Computed values

## Li2Ba3Si2 (Pbcm)
r2SCAN meta-GGA results
E above hull: 24 meV/atom
E_coh: 3.02 eV per atom
crystal density: 3.77 g/cm3

## PdSeO4 (C2/c)
DD-RSH-CAM results
calculated lowest direct bandgap: 5.736 eV

## LiBiSe2(100) surface (P41212)
r2SCAN+rVV10 results
E_vac − E_VBM: 5.10 eV

## Y2AgCuO4 (P-6m2)
r2SCAN meta-GGA results
calculated energy band gap: 2.36 eV

## S (P3221)
r2SCAN+rVV10 results
pressure coefficient of the highest-frequency mode: 3.1 cm-1/GPa
mode gamma of the highest-energy phonon: 0.08
smallest Gruneisen parameter of phonon modes at 50 cm-1 and above: -0.13
bulk modulus B: 13 GPa
lab value: S (Fddd): bulk modulus = 7.61 GPa (298 K)

## Sc3AsSe2 (C2/m)
r2SCAN meta-GGA results
calculated energy band gap: 0.00 eV

## MgSb2Se4 (C2/m), at a temperature of 300 K
r2SCAN+rVV10 results
median group velocity of heat-carrying phonons along the direction of highest thermal conductivity: 1.5 km/s
median τ of heat-carrying phonons along the κ_max direction: 7.9 ps

## FeVO4·H2O (P-1)
r2SCAN+U results
calculated energy band gap: 2.66 eV

## Ba6Y2Al4O15 (P2/c)
HSE06 hybrid DFT results
calculated min. direct gap: 5.55 eV
calculated band gap with SOC: 5.56 eV

## amorphous As0.2Sb0.22Se0.26S0.32
r2SCAN+rVV10 results
remark: a learned potential made the glass; this method failed its lab check; its conductivities tend to be low
Allen–Feldman thermal conductivity κAF at T = 100 K: 0.150 W/m-K
Allen–Feldman thermal conductivity κAF at T = 150 K: 0.161 W/m-K
Allen–Feldman thermal conductivity κAF at T = 200 K: 0.166 W/m-K
Allen–Feldman thermal conductivity κAF at T = 250 K: 0.169 W/m-K
Allen–Feldman thermal conductivity κAF at T = 400 K: 0.172 W/m-K
Allen–Feldman thermal conductivity κAF at T = 500 K: 0.173 W/m-K

## Rb4MgBr6 (R-3c)
r2SCAN + SOC results
spin splitting of the valence band: 0.00 meV
valence-band spin-splitting coefficient α: 0.00 eV Å
conduction band spin-splitting energy: 0.00 meV
conduction-band spin-splitting coefficient α: 0.00 eV Å

## MgNb2Ir3Sb3 (Cc)
r2SCAN meta-GGA results
formation energy from the elements: -0.69 eV per atom

## Cs2AgCuO4 (Amm2), neutral V_Cu, 32-atom supercell
GGA-PBEsol results
remark: doubtful
total spin moment per cell: 0.066 μ_B
largest local magnetic moment (spin contribution): 0.430 μ_B

## La2Lu2Si2O (I4/mmm)
optPBE-vdW results
remark: doubtful: it includes the strain energy of another functional's geometry
formation energy from the elements: -1.39 eV per atom

## Ba8RhAu2In (P2/m)
r2SCAN meta-GGA results
nearest-neighbour Ba–Rh distance: 3.03 angstrom
nearest-neighbour Ba–Au distance: 3.29 angstrom
nearest-neighbour Ba–In distance: 3.43 angstrom

## NdEr3S6 (P21/m), at a temperature of 300 K
r2SCAN meta-GGA results
Λ_median of heat-carrying phonons: 39 nm
median group velocity of heat-carrying phonons: 2.2 km/s
thermal-conductivity-weighted median phonon lifetime: 18 ps

## TiRu3B2 (Amm2)
r2SCAN meta-GGA results
volume: 11.2 Å^3/atom

## Heusler Rh2CuSn
r2SCAN meta-GGA results
remark: metallic, and in good metals electrons carry most of the heat
carrier thermal conductivity at 300 K according to the Wiedemann–Franz law: 150 W/m-K
B/G ratio: 2.77
longitudinal sound velocity vL: 5.18 km/s
shear sound velocity: 2.56 km/s
mean sound velocity vm: 2.87 km/s
Debye temperature θD: 350 K
minimum phonon thermal conductivity: 0.96 W/m-K

## CsRbZnF5 (Pmmm)
r2SCAN meta-GGA results
E above hull: 0.0 meV/atom
E_coh: 3.46 eV per atom
crystal density: 3.98 g/cm3

## Sn2BiTe (I41/amd)
r2SCAN+rVV10 results
Sn 5s projected DOS at the Fermi level (states/eV per Sn atom): 0.15
Sn 5p projected DOS at the Fermi level (states/eV per Sn atom): 0.26
Bi 6s projected DOS at the Fermi level (states/eV per Bi atom): 0.028
Bi 6p projected DOS at the Fermi level (states/eV per Bi atom): 0.59
Te 5s projected DOS at the Fermi level (states/eV per Te atom): 0.021
Te 5p projected DOS at the Fermi level (states/eV per Te atom): 0.34

## LiHfPdIn (F-43m)
r2SCAN meta-GGA results
E above hull: 0.0 meV/atom
E_coh: 4.19 eV per atom
crystal density: 9.97 g/cm3
DFT+SOC formation energy: -0.578 eV per atom

## CrTcO4Cl (P-1)
r2SCAN+U results
nearest-neighbour Tc–O distance: 1.75 angstrom
nearest-neighbour Cr–O distance: 1.94 angstrom
nearest-neighbour Cr–Cl distance: 2.35 angstrom

## BaLaCrO4 (I4mm)
r2SCAN+U results
5p-projected electron count per Ba site in the occupied bands: 5.8
centre of gravity of the occupied Ba 5p states with respect to the top of the valence band: -10.93 eV
5d-projected electron count per La site in the occupied bands: 1.2
centre of gravity of the occupied La 5d states with respect to the top of the valence band: -2.97 eV
4f-projected electron count per La site in the occupied bands: 0.2
centre of gravity of the occupied La 4f states with respect to the top of the valence band: -2.20 eV

## Ca2RhNbO6(010) surface (P21/c)
r2SCAN meta-GGA results
E_surf: 1.59 J/m²

## TiO2 (I41/amd), Ni_i migration, anatase, charge state +2, unpaired electrons: 2
r2SCAN meta-GGA results
3D migration barrier: 0.65 eV

## RbAuPuS3 (Cmcm)
r2SCAN+rVV10 results
volume: 25.4 Å^3/atom

## Li6SnSi2F18 (P3)
r2SCAN meta-GGA results
energy relative to the composition-weighted average of Li2SnF6 and Li2SiF6 in their P321 forms: 3.445 meV/atom

## Dy3Ga5O12 (Ia-3d)
r2SCAN meta-GGA results
remark: 4f levels left out
E above hull: 0.0 meV/atom
crystal density: 7.40 g/cm3
lab value: density = 7.25 g/cm³ (garnet)

## RbTlTeSe4 (Cm), with the lattice vectors of KTlTeSe4
r2SCAN meta-GGA results
⟨dNN⟩: 2.719 angstrom
mean bond length between the Rb site and its 10 nearest neighbours: 3.557 angstrom

## Sr3NbV2O9 (P2)
r2SCAN+U results
E above hull: 0.0 meV/atom
crystal density: 5.50 g/cm3

## InSeBr (C2/m)
r2SCAN+rVV10 results
mdh*: 3.9 m0
NV (300 K): 2e+20 cm⁻³
energy spacing of the two uppermost valence bands: 0.54 eV

## MgMnGe (P4/nmm)
r2SCAN meta-GGA results
mean CLTE (100 K): 10.2 10⁻⁶/K
mean CLTE (200 K): 15.1 10⁻⁶/K
mean CLTE (300 K): 16.4 10⁻⁶/K
mean CLTE (400 K): 16.9 10⁻⁶/K
mean CLTE (500 K): 17.1 10⁻⁶/K
mean CLTE (700 K): 17.2 10⁻⁶/K